Simulation summary

* ordered Cd₀.₅Zn₀.₅O [Cm]: r²SCAN density of states effective mass for electrons 0.12 m₀, effective density of states for electrons at T = 300 K 1.1e+18 per cm³, energy difference between the first and second conduction bands 4.79 eV, effective hole mass 1.5 m₀, density-of-states mass m_d* for holes 3.9 m₀, N_V (300 K) 2e+20 per cm³
* K2TeBr4 [I4/mmm]: r²SCAN+rVV10 density of states effective mass for electrons 2.2 m₀, effective density of states for electrons at T = 300 K 8.4e+19 per cm³, energy difference between the first and second conduction bands 0.76 eV, effective hole mass 4.6 m₀, density-of-states mass m_d* for holes 5.4 m₀, N_V (300 K) 3.2e+20 per cm³
* GaHfSbO6 [P42nm]: r²SCAN density of states effective mass for electrons 0.37 m₀, effective density of states for electrons at T = 300 K 5.6e+18 per cm³, energy difference between the first and second conduction bands 0.47 eV, effective hole mass 1.8 m₀, density-of-states mass m_d* for holes 1.8 m₀, N_V (300 K) 5.8e+19 per cm³
* La₃Os₂O₁₀ [C2/m]: r²SCAN density of states effective mass for electrons 12 m₀, effective density of states for electrons at T = 300 K 1e+21 per cm³, energy of the next same-spin conduction band above the lowest conduction band 0.05 eV, effective hole mass 7.5 m₀, density-of-states mass m_d* for holes 6.7 m₀, N_V (300 K) 4.3e+20 per cm³